Computed values

[r2SCAN + SOC] BaSrMgP2 (space group Cmc21): undoped conductivity σ divided by scattering time τ at 900 K = 0.00076 ×10¹⁸ per Ω m s
[r2SCAN + SOC] CuIn2AsTe2 (space group I-4m2) (remark: The undoped crystal's own electrons and holes change the coefficient by 10 μV/K or more up to 10¹⁹ per cm³ at 300 K, up to 10¹⁹ at 600 K and up to 10²⁰ at 900 K, and the second set's often at heavier doping and lower temperature too. Those values, of which some even have their sign reversed, hang on the gap, and on giving electrons and holes the same relaxation time. r2SCAN usually makes a gap too narrow. HSE06 gives these bands a gap of 0.44 eV): undoped conductivity σ divided by scattering time τ at 600 K = 0.85 ×10¹⁸ per Ω m s, undoped conductivity σ divided by scattering time τ at 900 K = 1.8 ×10¹⁸ per Ω m s
[r2SCAN + SOC] MgHgSe2 (space group Pmn21) (remark: The undoped crystal's own electrons and holes change the coefficient by 10 μV/K or more up to 10¹⁸ per cm³ at 900 K, and the second set's often at heavier doping and lower temperature too. Those values hang on the gap, and on giving electrons and holes the same relaxation time. r2SCAN usually makes a gap too narrow. HSE06 gives these bands a gap of 1.28 eV): undoped conductivity σ divided by scattering time τ at 600 K = 0.0010 ×10¹⁸ per Ω m s, undoped conductivity σ divided by scattering time τ at 900 K = 0.028 ×10¹⁸ per Ω m s
[r2SCAN + SOC] BiCuOS (space group P4/nmm) (remark: The undoped crystal's own electrons and holes change the coefficient by 10 μV/K or more up to 10¹⁹ per cm³ at 600 K and up to 10²⁰ at 900 K, and the second set's often at heavier doping and lower temperature too. Those values, of which some even have their sign reversed, hang on the gap, and on giving electrons and holes the same relaxation time. r2SCAN usually makes a gap too narrow. HSE06 gives these bands a gap of 0.97 eV): intrinsic σ/τ along the a axis at 300 K = 0.0028 ×10¹⁸ per Ω m s, intrinsic σ/τ along the a axis at 600 K = 0.29 ×10¹⁸ per Ω m s, intrinsic σ/τ along the a axis at 900 K = 1.7 ×10¹⁸ per Ω m s, σcc/τ at zero doping and T = 300 K = 0.0017 ×10¹⁸ per Ω m s, σcc/τ at zero doping and T = 600 K = 0.14 ×10¹⁸ per Ω m s, σcc/τ at zero doping and T = 900 K = 0.62 ×10¹⁸ per Ω m s
[r2SCAN + SOC] Cu3PSe2S2 (space group Pmn21) (remark: The undoped crystal's own electrons and holes change the coefficient by 10 μV/K or more up to 10¹⁹ per cm³ at 900 K, and the second set's often at heavier doping and lower temperature too. Those values hang on the gap, and on giving electrons and holes the same relaxation time. r2SCAN usually makes a gap too narrow. HSE06 gives these bands a gap of 1.56 eV): intrinsic σ/τ along the a axis at 600 K = 0.0042 ×10¹⁸ per Ω m s, intrinsic σ/τ along the a axis at 900 K = 0.12 ×10¹⁸ per Ω m s, b-axis electrical conductivity per relaxation time σ/τ of the undoped material at 600 K = 0.0010 ×10¹⁸ per Ω m s, b-axis electrical conductivity per relaxation time σ/τ of the undoped material at 900 K = 0.025 ×10¹⁸ per Ω m s, σcc/τ at zero doping and T = 600 K = 0.0021 ×10¹⁸ per Ω m s, σcc/τ at zero doping and T = 900 K = 0.061 ×10¹⁸ per Ω m s
[HSE06 + SOC] orthorhombic SnS (space group Pnma): intrinsic σ/τ along the a axis at 600 K = 3.9e-05 ×10¹⁸ per Ω m s, intrinsic σ/τ along the a axis at 900 K = 0.0037 ×10¹⁸ per Ω m s, b-axis electrical conductivity per relaxation time σ/τ of the undoped material at 600 K = 0.00013 ×10¹⁸ per Ω m s, b-axis electrical conductivity per relaxation time σ/τ of the undoped material at 900 K = 0.0098 ×10¹⁸ per Ω m s, σcc/τ at zero doping and T = 600 K = 9.6e-05 ×10¹⁸ per Ω m s, σcc/τ at zero doping and T = 900 K = 0.0072 ×10¹⁸ per Ω m s
[r2SCAN + SOC] GeIrTe (space group P21/c) (remark: The undoped crystal's own electrons and holes change the coefficient by 10 μV/K or more up to 10¹⁸ per cm³ at 900 K, and the second set's often at heavier doping and lower temperature too. Those values hang on the gap, and on giving electrons and holes the same relaxation time. r2SCAN usually makes a gap too narrow. HSE06 gives these bands a gap of 1.32 eV): conductivity-to-relaxation-time ratio (undoped, most conductive direction, 600 K) = 0.0012 ×10¹⁸ per Ω m s, conductivity-to-relaxation-time ratio (undoped, most conductive direction, 900 K) = 0.054 ×10¹⁸ per Ω m s, undoped σ/τ along the second-best conducting axis at 600 K = 0.00079 ×10¹⁸ per Ω m s, undoped σ/τ along the second-best conducting axis at 900 K = 0.039 ×10¹⁸ per Ω m s, undoped electrical conductivity over relaxation time along the third principal axis at 600 K = 0.00045 ×10¹⁸ per Ω m s, undoped electrical conductivity over relaxation time along the third principal axis at 900 K = 0.025 ×10¹⁸ per Ω m s
[r2SCAN + SOC] MgZnPtO4 (space group Imma): undoped conductivity σ divided by scattering time τ at 900 K = 0.0011 ×10¹⁸ per Ω m s
[r2SCAN + SOC] Ir2ZnB2 (space group I4/mmm) (remark: The undoped crystal's own electrons and holes change the coefficient by 10 μV/K or more up to 10²¹ per cm³ at 300 K, up to 10²¹ at 600 K and up to 10²¹ at 900 K, and the second set's often at heavier doping and lower temperature too. Those values hang on the overlap, and on giving electrons and holes the same relaxation time. r2SCAN can close a real gap. HSE06 gives these bands no gap): intrinsic σ/τ along the a axis at 300 K = 170 ×10¹⁸ per Ω m s, intrinsic σ/τ along the a axis at 600 K = 190 ×10¹⁸ per Ω m s, intrinsic σ/τ along the a axis at 900 K = 210 ×10¹⁸ per Ω m s, σcc/τ at zero doping and T = 300 K = 22 ×10¹⁸ per Ω m s, σcc/τ at zero doping and T = 600 K = 23 ×10¹⁸ per Ω m s, σcc/τ at zero doping and T = 900 K = 25 ×10¹⁸ per Ω m s
[r2SCAN + SOC] LiYbAlF6 (space group P-31c) (remark: The undoped crystal's own electrons and holes change the coefficient by 10 μV/K or more up to 10²¹ per cm³ at 300 K, up to 10²¹ at 600 K and up to 10²¹ at 900 K, and the second set's often at heavier doping and lower temperature too. Those values, of which some even have their sign reversed, hang on the overlap, and on giving electrons and holes the same relaxation time. r2SCAN can close a real gap; The holes are so heavy that they may hop rather than move in bands, which the calculation assumes): intrinsic σ/τ along the a axis at 300 K = 18 ×10¹⁸ per Ω m s, intrinsic σ/τ along the a axis at 600 K = 28 ×10¹⁸ per Ω m s, intrinsic σ/τ along the a axis at 900 K = 37 ×10¹⁸ per Ω m s, σcc/τ at zero doping and T = 300 K = 18 ×10¹⁸ per Ω m s, σcc/τ at zero doping and T = 600 K = 28 ×10¹⁸ per Ω m s, σcc/τ at zero doping and T = 900 K = 40 ×10¹⁸ per Ω m s
[HSE06 + SOC] PtSiSb (space group Pbca): intrinsic σ/τ along the a axis at 300 K = 0.0017 ×10¹⁸ per Ω m s, intrinsic σ/τ along the a axis at 600 K = 0.26 ×10¹⁸ per Ω m s, intrinsic σ/τ along the a axis at 900 K = 1.7 ×10¹⁸ per Ω m s, b-axis electrical conductivity per relaxation time σ/τ of the undoped material at 300 K = 0.0018 ×10¹⁸ per Ω m s, b-axis electrical conductivity per relaxation time σ/τ of the undoped material at 600 K = 0.21 ×10¹⁸ per Ω m s, b-axis electrical conductivity per relaxation time σ/τ of the undoped material at 900 K = 1.3 ×10¹⁸ per Ω m s
[r2SCAN + SOC] w-BAs: intrinsic σ/τ along the a axis at 900 K = 0.0052 ×10¹⁸ per Ω m s, σcc/τ at zero doping and T = 900 K = 0.0020 ×10¹⁸ per Ω m s
[HSE06 + SOC] CdAsP (space group I212121): undoped conductivity σ divided by scattering time τ at 600 K = 8e-05 ×10¹⁸ per Ω m s, undoped conductivity σ divided by scattering time τ at 900 K = 0.0067 ×10¹⁸ per Ω m s
[r2SCAN + SOC] Cd2TeS (space group R3m) (remark: The undoped crystal's own electrons and holes change the coefficient by 10 μV/K or more up to 10¹⁹ per cm³ at 600 K and up to 10¹⁹ at 900 K, and the second set's often at heavier doping and lower temperature too. Those values, of which some even have their sign reversed, hang on the gap, and on giving electrons and holes the same relaxation time. r2SCAN usually makes a gap too narrow. HSE06 gives these bands a gap of 0.59 eV): undoped conductivity σ divided by scattering time τ at 300 K = 0.013 ×10¹⁸ per Ω m s, undoped conductivity σ divided by scattering time τ at 600 K = 0.29 ×10¹⁸ per Ω m s, undoped conductivity σ divided by scattering time τ at 900 K = 1.0 ×10¹⁸ per Ω m s
[r2SCAN + SOC] MgCd3Te4 (space group P-43m): undoped conductivity σ divided by scattering time τ at 900 K = 0.00075 ×10¹⁸ per Ω m s
[r2SCAN + SOC] AgIn3P2Se2 (space group P-4m2) (remark: The undoped crystal's own electrons and holes change the coefficient by 10 μV/K or more up to 10¹⁸ per cm³ at 600 K and up to 10¹⁹ at 900 K, and the second set's often at heavier doping and lower temperature too. Those values, of which some even have their sign reversed, hang on the gap, and on giving electrons and holes the same relaxation time. r2SCAN usually makes a gap too narrow. HSE06 gives these bands a gap of 0.92 eV): undoped conductivity σ divided by scattering time τ at 300 K = 0.00027 ×10¹⁸ per Ω m s, undoped conductivity σ divided by scattering time τ at 600 K = 0.066 ×10¹⁸ per Ω m s, undoped conductivity σ divided by scattering time τ at 900 K = 0.49 ×10¹⁸ per Ω m s